Calculated properties

* CrZrSe$_4$ (space group P2/m): r2SCAN+rVV10 distance to the convex hull 88 meV/atom, E$_{coh}$ 4.49 eV atom⁻¹, electronic DOS g(E$_F$) 0.42 per eV per atom, unrenormalized Sommerfeld coefficient γ$_0$ 5.94 mJ/(mol K²), calculated density 5.58 g/cc
* Y$_2$ScAl (space group P4/mmm): DFT-r2SCAN distance to the convex hull 71 meV/atom, E$_{coh}$ 4.16 eV atom⁻¹, electronic DOS g(E$_F$) 0.82 per eV per atom, unrenormalized Sommerfeld coefficient γ$_0$ 7.72 mJ/(mol K²), calculated density 4.02 g/cc
* HP2-silicon(IV) sulfide (SiS2): DFT-r2SCAN S$_{vib}$ at 50 K 6.9 J/(mol K), S$_{vib}$ at 100 K 21.3 J/(mol K), S$_{vib}$ at 200 K 48.6 J/(mol K), S$_{vib}$ at 298 K 70.8 J/(mol K), S$_{vib}$ at 600 K 117.0 J/(mol K), S$_{vib}$ at 1000 K 153.9 J/(mol K); vs lab value: SiS2 (Ibam): standard entropy 80.3 J/(mol K) (298 K)
* Mg$_4$PdAu$_3$ (space group R$\bar{3}$m): DFT-r2SCAN distance to the convex hull 0.0 meV/atom, E$_{coh}$ 3.29 eV atom⁻¹, electronic DOS g(E$_F$) 0.24 per eV per atom, unrenormalized Sommerfeld coefficient γ$_0$ 4.56 mJ/(mol K²), calculated density 9.68 g/cc, formation energy per atom including spin-orbit coupling -0.648 eV atom⁻¹
* B$_3$P$_2$Sb (space group Imm2): DFT-r2SCAN softest optical mode frequency at q = 0 (negative if unstable) 184.4 1/cm, mean linear expansion coefficient α at 300 K 3.650 ppm/K, mode-averaged Grüneisen parameter at T = 300 K 0.800, heat capacity C$_p$ at 300 K 96.60 J/(mol K), S_298.15 79.14 J/(mol K)
* CoPt (space group P4/nmm), at the lattice parameters of RuPt: PBEsol+DMFT coefficient of the T-linear term in the electronic heat capacity 67.66 mJ/(mol K²)
* MgFe$_2$B$_4$ (space group Immm): DFT-r2SCAN distance to the convex hull 74 meV/atom, E$_{coh}$ 5.27 eV atom⁻¹, electronic DOS g(E$_F$) 0.25 per eV per atom, unrenormalized Sommerfeld coefficient γ$_0$ 4.13 mJ/(mol K²), calculated density 5.01 g/cc
* Cr$_2$Ni$_5$Rh$_5$ (space group C2/m): DFT-r2SCAN distance to the convex hull 86 meV/atom, E$_{coh}$ 4.79 eV atom⁻¹, electronic DOS g(E$_F$) 1.00 per eV per atom, unrenormalized Sommerfeld coefficient γ$_0$ 28.4 mJ/(mol K²), calculated density 10.16 g/cc
* BaRuRhP$_2$ (space group I$\bar{4}$m2): DFT-r2SCAN distance to the convex hull 0.0 meV/atom, E$_{coh}$ 5.24 eV atom⁻¹, electronic DOS g(E$_F$) 0.32 per eV per atom, unrenormalized Sommerfeld coefficient γ$_0$ 3.75 mJ/(mol K²), calculated density 6.72 g/cc
* MoIr$_4$Al$_3$ (space group P4/mmm): PBEsol+DMFT coefficient of the T-linear term in the electronic heat capacity 17.088 mJ/(mol K²)
* SrPdSb (space group P-6m2), (11-20) surface, 9.1 Å film: PBEsol+DMFT coefficient of the T-linear term in the electronic heat capacity 5.454 mJ/(mol K²)
* Ni3RhAs8 (space group P2/m): DFT-r2SCAN distance to the convex hull 16 meV/atom, E$_{coh}$ 3.87 eV atom⁻¹, electronic DOS g(E$_F$) 0.25 per eV per atom, unrenormalized Sommerfeld coefficient γ$_0$ 7.0 mJ/(mol K²), calculated density 7.31 g/cc